Calculated properties

r²SCAN gives a (11-1) slab of Gd2Re3B6 (space group C2/c) (B-terminated, with Gd beneath) a Δz of surface B (positive away from the slab center) of -0.20 angstrom.

r²SCAN predicts that the (110) surface of TiSiO4 (space group F-43m) (ending in O over TiSiO2) has a Δz of surface O (positive away from the slab center) of -0.08 angstrom.

r²SCAN predicts that the (010) surface of Ag2SiS3 (space group P21/c) (ending in Ag over S, half a plane of S, S, Si and Ag) has a Δz of surface Ag (positive away from the slab center) of -0.70 angstrom.

r²SCAN gives a (01-11) slab of delta-Pd2Al3 (Al-terminated, with Pd beneath) a Δz of surface Al (positive away from the slab center) of -0.39 angstrom.

r²SCAN predicts that a (001) slab of Ba2Cd(BO3)2 (space group C2/m) (Ba-terminated, with 2 O beneath) has a Δz of surface Ba (positive away from the slab center) of -0.10 angstrom.

r²SCAN predicts that a (100) slab of BeCdSi2As4 (space group I-4) (terminated by 2 As, with BeCdSi2 beneath) has a Δz of surface As (positive away from the slab center) of -0.08 angstrom.

r²SCAN predicts that the (110) surface of D03 Fe3Co (space group Fm-3m) (ending in Fe3Co over Fe3Co) has a Δz of surface Co (positive away from the slab center) of -0.11 angstrom.

r2SCAN+rVV10 gives the (010) surface of Sr6Bi2AsP (space group P21/c) (ending in 2 Sr over Bi) a Δz of surface Sr (positive away from the slab center) of -0.50 angstrom.

r²SCAN predicts that a (101) slab of Al2GeO5 (space group Pnnm) (O-terminated, with O and AlGe beneath) has a Δz of surface O (positive away from the slab center) of 0.06 angstrom.

r²SCAN predicts that a (001) slab of LaMnCoSi2 (space group I-4m2) (terminated by a half-occupied layer of La, with Si beneath) has a Δz of surface La (positive away from the slab center) of -0.29 angstrom.

r²SCAN gives a (010) slab of LiAuS (space group Fddd) (S-terminated, with a half-occupied layer of Li and 2 Au beneath) a Δz of surface S (positive away from the slab center) of -0.02 angstrom.

r2SCAN+rVV10 predicts that a (0001) slab of Bi3SbTe6 (space group R-3m) (terminated by 4 Te, with Bi3Sb beneath) has a Δz of surface Te (positive away from the slab center) of 0.00 angstrom.

r2SCAN+rVV10 gives a (110) slab of PbYb2S4 (space group Pnma) (terminated by S (out of Pb2S2), with Yb (out of YbS), a half-occupied layer of S, S (out of YbS), YbS, Pb2S (out of Pb2S2) and YbS beneath) a Δz of surface S (positive away from the slab center) of -0.10 angstrom.

r²SCAN gives a (11-20) slab of Tb(HCO2)3 (terbium(III) formate) (space group R3m) (O-terminated, with H, C and O beneath) a Δz of surface O (positive away from the slab center) of -0.92 angstrom.

r²SCAN gives the (100) surface of Bi2SiO5 (space group Cmc21) (ending in half a plane of O over Bi) a Δz of surface O (positive away from the slab center) of -0.46 angstrom.

r²SCAN predicts that the (310) surface of Ta5As4 (space group I4/m) (ending in As (out of TaAs) over Ta, As, Ta (out of TaAs) and Ta) has a Δz of surface As (positive away from the slab center) of -0.10 angstrom.

r²SCAN predicts that a (100) slab of La3Au4Ge4 (space group Immm) (La3Au4Ge4-terminated, with La3Au4Ge4 beneath) has a Δz of surface Au (positive away from the slab center) of -0.16 angstrom and a Δz of surface Ge (positive away from the slab center) of 0.08 angstrom.

r2SCAN+rVV10 predicts that a (321) slab of α-cesium chloride (terminated by a half-occupied layer of CsCl, with CsCl beneath) has a Δz of surface Cs (positive away from the slab center) of 0.00 angstrom and a Δz of surface Cl (positive away from the slab center) of -0.01 angstrom.

r²SCAN predicts that the (110) surface of Sc2ZrCu (space group P4/mmm) (ending in Sc2ZrCu over Sc2ZrCu) has a Δz of surface Zr (positive away from the slab center) of -0.21 angstrom, a Δz of surface Cu (positive away from the slab center) of -0.23 angstrom and a Δz of surface Sc (positive away from the slab center) of -0.04 angstrom.

r²SCAN gives a (112) slab of La2Au4Zn3Al (space group P-4m2) (AuZn-terminated, with La2Au2ZnAl beneath) a Δz of surface Zn (positive away from the slab center) of -0.04 angstrom and a Δz of surface Au (positive away from the slab center) of -0.42 angstrom.

r²SCAN predicts that a (101) slab of TaSiAs (space group P4/nmm) (As-terminated, with Si beneath) has a Δz of surface As (positive away from the slab center) of -0.09 angstrom.

r²SCAN predicts that the (100) surface of NbIrGe (space group Pnma) (ending in Nb over Ir) has a Δz of surface Nb (positive away from the slab center) of -0.58 angstrom.

r²SCAN gives the (001) surface of La2O2Te (space group I4/mmm) (ending in half a plane of Te over La) a Δz of surface Te (positive away from the slab center) of -0.32 angstrom.

r²SCAN predicts that a (010) slab of DyMnB4 (space group Pbam) (terminated by 2 B, with Dy beneath) has a Δz of surface B (positive away from the slab center) of -0.11 angstrom.